Crystal  Space group  Case  expt.  Method  Remark  Result
EuGeS<sub>3</sub>  P-1, No. 2  -  density 4.25 g/cm³ (triclinic, calculated from X-ray cell)  r²SCAN+rVV10  -  energy above hull 6 meV/atom; cohesive energy 4.39 eV/atom; density 4.34 g/cm³
Ag2As3  C2/m  holes  -  r²SCAN with spin–orbit coupling  The undoped crystal's own electrons and holes change the coefficient by 10 μV/K or more up to 10¹⁹ per cm³ at 600 K and up to 10²⁰ at 900 K, and the second set's often at heavier doping and lower temperature too. Those values, of which some even have their sign reversed, hang on the gap, and on giving electrons and holes the same relaxation time. r2SCAN usually makes a gap too narrow. HSE06 gives these bands a gap of 0.75 eV  highest power factor over relaxation time (300 K) 20 ×10¹⁰ W/(m K² s); highest power factor over relaxation time (600 K) 43 ×10¹⁰ W/(m K² s); highest power factor over relaxation time (900 K) 58 ×10¹⁰ W/(m K² s)
PdPt<sub>3</sub>Cu<sub>2</sub>  P-3m1, No. 164  -  -  r²SCAN  -  elastic constant (C11) 375 GPa; elastic constant (C12) 162 GPa; elastic constant (C13) 148 GPa; elastic constant (C33) 329 GPa; elastic constant (C44) 51.4 GPa; elastic constant (C14) -18.7 GPa
ordered Sn<sub>0.25</sub>Ge<sub>0.375</sub>Si<sub>0.375</sub>  Cm, No. 8  -  -  r²SCAN  -  mean distance from Ge to its 4 nearest neighbours 2.490 Å; mean distance from Sn to its 4 nearest neighbours 2.609 Å
ordered Mg<sub>0.25</sub>Cd<sub>0.75</sub>S  P-43m, No. 215  electrons  -  HSE06 with spin–orbit coupling  -  Seebeck coefficient at 600 K (doping 1e+18 per cm³) -382 μV/K; Seebeck coefficient at 600 K (doping 1e+19 per cm³) -195 μV/K; Seebeck coefficient at 600 K (doping 1e+20 per cm³) -62 μV/K
Sr<sub>2</sub>GeNAs(0 1 0) slab  P2<sub>1</sub>/m, No. 11  film thickness 5.9 Å  -  r²SCAN  -  surface energy 0.6 J/m²
Si<sub>25.3</sub>K<sub>12.4</sub>Na<sub>3.7</sub>O<sub>58.6</sub> glass  -  -  -  r²SCAN+rVV10  a learned potential made the glass  harmonic heat capacity (500 K) 0.927 J/(g K); harmonic heat capacity (600 K) 0.976 J/(g K)
β-Ga<sub>2</sub>O<sub>3</sub>(100) with a TiSe overlayer  -  -  -  r²SCAN  -  interface energy -2.62 J/m²